Simulation summary

When a Pd7Se2 (001)/ScAs (100) stack is calculated with r2SCAN+rVV10, the work of separation is 1.89 J/m², the shortest distance across is 2.48 Å and the contact potential is 0.65 eV.
We ran r2SCAN+rVV10 on a Mg3Nb6O11 (11-20)/ZnTe (110) stack and found that its work of separation is 1.20 J/m², its shortest distance across is 1.96 Å and its interface dipole is -0.591 eV.
When a WO3 (001)/SrWO4 (001) stack is calculated with r2SCAN+rVV10, the work of separation is 0.834 J/m², the shortest distance across is 2.08 Å and the interface dipole is 0.479 eV.
We ran r2SCAN+rVV10 on Fm-3m Co2MnGe(100) on P4/nmm PbClF(001) (remark: this method failed a lab check: work of separation) and found that its work of separation is 0.902 J/m².
We ran r2SCAN+rVV10 on a Rb2PbCl6 (100)/Zr3GeO8 (001) stack and found that its work of separation is 0.26 J/m², its shortest distance across is 2.96 Å and its interface dipole is -1.36 eV.
We ran r2SCAN+rVV10 on F-43m CdTe(110) on Fm-3m BaTe(100) and found that its work of separation is 0.286 J/m², its shortest distance across is 2.95 Å and its interface dipole is 1.06 eV.
When Pm-3m NdZn(100) on I-42m Zr3GeO8(001) is calculated with r2SCAN+rVV10 (remark: this method failed a lab check: work of separation), the work of separation is 2.80 J/m².
We ran r2SCAN+rVV10 on a hexagonal CdS (10-10)/SrGd2O4 (100) stack and found that its work of separation is 0.55 J/m², its shortest distance across is 2.13 Å and its interface dipole is 1.47 eV.
When a NiO (100)/RbGeI3 (100) stack is calculated with r2SCAN+rVV10, the work of separation is 0.458 J/m², the shortest distance across is 2.02 Å and the interface dipole is -1.65 eV.
When a TaAs (103)/InF3 (10-14) stack is calculated with r2SCAN+rVV10 (remark: this method failed a lab check: work of separation), the work of separation is 1.05 J/m².
We ran r2SCAN+rVV10 on Pnma GeS(100) on P63/mmc WS2(0001) and found that its work of separation is 0.409 J/m², its shortest distance across is 3.25 Å and its interface dipole is -0.0406 eV.
We ran r2SCAN+rVV10 on an Ag (100)/AlB2-type YSi2 (11-20) stack, fit 3 and found that its work of separation is 1.56 J/m², its shortest distance across is 2.51 Å and its contact potential is 0.542 eV.
When a Ti2AlC (0001)/Ba4Sb2O (001) stack is calculated with r2SCAN+rVV10 (remark: this method failed a lab check: work of separation), the work of separation is 1.40 J/m².
When Cmcm TiSi2(010) on Cmcm MgTi2O5(110) is calculated with r2SCAN+rVV10 (remark: this method failed a lab check: work of separation), the work of separation is 1.66 J/m².
We ran r2SCAN+rVV10 on an AlAs (110)/SrTiO3 (110) stack and found that its work of separation is 1.67 J/m², its shortest distance across is 1.82 Å and its interface dipole is 1.64 eV.
We ran r2SCAN+rVV10 on a NiGe (001)/Ta (110) stack and found that its work of separation is 3.70 J/m², its shortest distance across is 2.51 Å and its contact potential is -0.38 eV.
When P4/mmm FePd(001) on P4/mmm TiAl(001) is calculated with r2SCAN+rVV10, the work of separation is 5.39 J/m², the shortest distance across is 2.59 Å and the contact potential is -0.41 eV.
When Au(001) on YF3(010) (β-YF3 structure) is calculated with r2SCAN+rVV10 (remark: this method failed a lab check: a work of adhesion's change between two substrates), the work of separation is 0.38 J/m², the work of adhesion (at most twice the metal's surface energy) is 0.38 J/m² and the contact angle is 137 degrees.
When I-42d CdSiAs2(101) on Fm-3m PbSe(100) is calculated with r2SCAN+rVV10, the work of separation is 0.34 J/m², the shortest distance across is 2.75 Å and the interface dipole is 0.20 eV.
We ran r2SCAN+rVV10 on a Ta2Si (101)/ZrAl3 (001) stack and found that its work of separation is 3.44 J/m², its shortest distance across is 2.58 Å and its contact potential is -0.222 eV.
When CuAu (101)/B-terminated MoB2 (0001) (rhombohedral MoB2 type) is calculated with r2SCAN+rVV10, the work of separation is 2.55 J/m², the work of adhesion (at most twice the metal's surface energy) is 2.55 J/m² and the spacing is 2.11 Å.
When a Na (100)/PrCd (100) stack, fit 3 is calculated with r2SCAN+rVV10, the work of separation is 1.05 J/m², the shortest distance across is 3.01 Å and the contact potential is -1.29 eV.
We ran r2SCAN+rVV10 on a Pt2Si (112)/Sb2S3 (100) stack (remark: this method failed a lab check: work of separation) and found that its work of separation is 0.79 J/m².
We ran r2SCAN+rVV10 on a Ru (0001)/CoGa (111) stack, fit 2 and found that its work of separation is 4.41 J/m², its shortest distance across is 2.26 Å and its contact potential is 0.651 eV.